Simulation summary

Q: What does PET-OMat-S (machine-learned potential) give for TaNb2C2 in P4/mbm?
A: The enthalpy of formation is -0.17 eV atom⁻¹.

Q: What does r²SCAN+D3(BJ) give for baddeleyite-type NbNO in P21/c?
A: The total (electronic + ionic) dielectric constant is 29.4.

Q: What does DFT-r2SCAN give for Zr3Co in Cmcm?
A: The C44 is 43.9 GPa, the C55 is 44.0 GPa and the C66 is 38.6 GPa.

Task: estimate the r²SCAN+U result for Ag3Mn4ZrO12 in Im-3.
Answer: N(EF) 0.18 per eV per atom

Task: estimate the DFT-PBEsol result for Cr2VTe4 in C2/m.
Answer: spin-resolved e-ph coupling parameter λ (minority spin) 0.63 and electron–phonon transport coupling constant λtr for minority-spin carriers 0.64

Q: What does r²SCANh give for baghdadite (Ca3ZrSi2O9)?
A: The optical dielectric constant is 3.01.

Task: estimate the DFT-r2SCAN result for FeRuAl2 in P4/mmm.
Answer: enthalpy of formation -0.47 eV atom⁻¹

Task: estimate the DFT-PBEsol result for Al4N2AsSb in Pmm2 (+2% (100) biaxial strain, out-of-plane dimension fixed) (remark: doubtful: the k-mesh, or the interpolation on it, may be too coarse).
Answer: strain energy per atom 9.233 meV atom⁻¹ and direction-averaged in-plane stress σip (positive for tension) 3.846 GPa